Calculated properties

When orthorhombic IrNiPd4 (space group Amm2) is calculated with r²SCAN, the unit cell volume is 172.7 Å³, the number of formula units Z is 2 and the volume per atom is 14.39 Å³.
We ran PET-OMat-S (machine-learned potential) on rhombohedral CoNiSi4 (space group R-3m) and found that its conventional cell volume (hexagonal axes, 18 atoms) is 233.2 Å³.
When monoclinic PdCo2NiO4 (space group P2/m) is calculated with CHGNet 0.3.0 (machine-learned potential), the unit cell volume is 83.70 Å³ and the number of atoms in the cell is 8.
We ran optB88-vdW on orthorhombic Al3InP3As (space group Pmm2) and found that its volume of the unit cell is 181.5 Å³, its number of formula units Z is 1 and its volume per atom is 22.69 Å³.
We ran DFT-LDA on trigonal InB2N3 (space group P3m1) and found that its cell volume V (12 atoms) is 102.5 Å³.
When In2AlSb3 (space group I-4m2) is calculated with DFT-LDA, the cell volume V is 378.3 Å³, the number of formula units Z is 2 and the volume per atom is 31.53 Å³.
When triclinic Ru2As2TeSe (space group P-1) is calculated with GGA-PBEsol, the unit cell volume (12 atoms) is 222.9 Å³.
When rhombohedral ScInO3 (space group R-3) is calculated with SevenNet-l3i5+D3(BJ) (machine-learned potential), the volume of the conventional unit cell (hexagonal axes, 30 atoms) is 371.3 Å³.
When orthorhombic BaB2C4 (space group Ama2) is calculated with r²SCAN, the unit cell volume is 372.7 Å³ and the number of formula units Z is 4.
We ran PBE+U on hexagonal Ba3TiCr2O9 (space group P63/mmc) and found that its unit cell volume is 393.9 Å³ and its number of atoms in the cell is 30.
We ran MACE-MPA-0 (machine-learned potential) on Mn3Sn (space group P63/mmc) and found that its cell volume (Z = 2) is 111.2 Å³.
When triclinic Zn12SbAs7O24 (space group P1) is calculated with GGA-PBEsol, the unit cell volume (44 atoms) is 686.2 Å³ and the volume per atom is 15.60 Å³.
When orthorhombic ZrNb2WSe8 (space group Pmm2) is calculated with rVV10, the unit-cell volume is 279.3 Å³ and the number of formula units Z is 1.
When monoclinic Ni8ZnSi2 (space group C2/m) is calculated with r²SCAN, the unit cell volume is 236.7 Å³ and the number of formula units Z is 2.
When cubic V2CrRu (space group Fm-3m) is calculated with r²SCAN, the unit-cell volume (Z = 4) is 209.8 Å³.
We ran DFT-LDA on B2Cl3I3 (space group P-6) (remark: doubtful: it relaxed to a cell whose proportions differ from the given one's by over 8%) and found that its unit cell volume is 247.3 Å³ and its number of formula units Z is 1.
We ran r2SCANh on monoclinic Bi3GaTa12O36 (space group Cm) and found that its unit cell volume (104 atoms) is 1328 Å³.
We ran r2SCAN+rVV10 on CaAuBi (space group F-43m) and found that its cell volume V (Z = 4) is 323.8 Å³ and its volume per atom is 26.98 Å³.
When Ir7Mn2 (space group P-31m) is calculated with PET-OMat-S (machine-learned potential) (remark: not the ground state), the volume of the unit cell (Z = 1) is 127.1 Å³ and the volume per atom is 14.13 Å³.
When orthorhombic W2IrAg (space group Pmmm) is calculated with GGA-PBEsol, the cell volume is 60.80 Å³ and the number of atoms in the cell is 4.
When CsKScInCl6 (space group R3) is calculated with MACE-MPA-0 (machine-learned potential), the cell volume V (hexagonal axes, Z = 3) is 1006 Å³.
When ReB2-type manganese diboride (space group P63/mmc) is calculated with revTPSS, the conventional cell volume (6 atoms) is 45.30 Å³.
When tetragonal NaSr4O4F (space group I4/m) is calculated with HSEsol, the volume of the conventional unit cell (20 atoms) is 324.2 Å³.
When Cs2CeInI6 (space group Fm-3m) is calculated with r2SCAN+U, the unit cell volume is 2138 Å³ and the number of formula units Z is 4.